Sc₂NSe (space group R3̄m) / r2SCAN / wavelength (dip in reflectance): 710 nm / reflectance (dip in reflectance): 21 %
CrMnFe2 (space group F-43m) / r2SCAN / wavelength (dip in reflectance): 540 nm / reflectance (dip in reflectance): 54 %
Y₃RhIr₂Sn₃ (space group P6̄2m) / r2SCAN / wavelength (dip in reflectance): 650 nm / reflectance (dip in reflectance): 44 %
Ca₂Pd₆P (space group R3̄m) / r2SCAN / wavelength (dip in reflectance): 600 nm / reflectance (dip in reflectance): 43 %
CaYPd₂Si₄ (space group Amm2) / r2SCAN / wavelength (dip in reflectance): 480 nm / reflectance (dip in reflectance): 39 %
Sr₂Zn₄In₃Ge (space group P4̄m2) / r2SCAN / wavelength (dip in reflectance): 450 nm / reflectance (dip in reflectance): 51 %
Cu₅Zn₄ (space group I4/mmm) / r2SCAN / wavelength (dip in reflectance): 520 nm / reflectance (dip in reflectance): 51 %
Hf2Ga2Al3 (space group C2/m) / r2SCAN / wavelength (dip in reflectance): 590 nm / reflectance (dip in reflectance): 50 %